First-principles data

* ScZrSi (1 0 0) (space group P4/nmm), thickness t = 16.0 Å: r²SCAN work function 3.4 eV
* η-W6Fe6C (1 1 0), terminated by a half-occupied layer of Fe, with 2 W beneath: r²SCAN work function 4.4 eV
* TiHfCN (1 1 0) (space group P4/mmm), thickness t = 6.6 Å: optB88-vdW work function 3.3 eV
* TiFeIrIn (1 0 0) (space group F-43m), FeIr-terminated, with TiIn beneath: r²SCAN work function 4.6 eV
* SrAg (1 0 1) (space group Pnma), Ag-terminated, with 3 Sr beneath: r²SCAN work function 2.6 eV
* FeCo2Ge2 (1 0 1) (space group Pmma), Ge-terminated, with FeCo beneath: r²SCAN work function 4.5 eV
* Au4In (1 0 0) (space group I4/m), thickness t = 9.9 Å: r²SCAN work function 4.7 eV
* Ba8NiPdAu2 (0 1 0) (space group P2/m), Ba2Au-terminated, with Ba2Ni beneath: r²SCAN work function 2.5 eV
* Ti3P (3 1 0) (space group P42/n): r²SCAN work function 3.6 eV
* Nb2NiSe4 (0001) (space group P-3m1): r²SCAN+rVV10 work function 5.5 eV
* Bi2Sb2Te3 (11-20) (space group R-3m), thickness t = 6.6 Å: PBEsol+D3(BJ) work function 4.5 eV
* TaPt2 (1 1 0) (space group Immm), thickness t = 11.4 Å: r²SCAN+SOC work function 4.9 eV
* orthorhombic Pd2Sn (0 0 1), Pd-terminated, with Sn beneath: r²SCAN work function 4.5 eV
* Ti4C2AsP (space group P-6m2), (11-20) surface, 7.8 Å film: r²SCAN+SOC work function 4.2 eV
* Sc4TaN5 (space group Immm), (010) surface: r²SCAN+rVV10 work function 2.2 eV
* YRu3Si2 (11-21) (space group P6/mmm), Ru-terminated, with YRu2Si2 beneath: r²SCAN work function 4.5 eV
* KMo6N9 (space group P-62m), (0001) surface: r²SCAN work function 2.6 eV
* Zr6MnTe2 (space group P-62m), (0001) surface, ending in Zr3Te2 over Zr3Mn: r²SCAN work function 3.5 eV
* Sn6AsTe3S2 (space group C2/m), (010) surface, 19.1 Å film: HSE06 work function 4.6 eV
* ZrTiTe4 (0 0 1) (space group P2/m), terminated by 2 Te, with ZrTi beneath: r²SCAN+rVV10 work function 5.0 eV
* LaPdGa6 (space group P4/mmm), (001) surface, ending in La over Ga: r²SCAN work function 2.5 eV
* Zr2TiN (0 0 1) (space group Immm), Zr-terminated, with TiN beneath: r²SCAN work function 3.2 eV
* SrPd4P2 (1 0 0) (space group P42/mnm): r²SCAN work function 2.8 eV
* Ti2NbV (2 1 0) (space group Fm-3m): r²SCAN work function 3.8 eV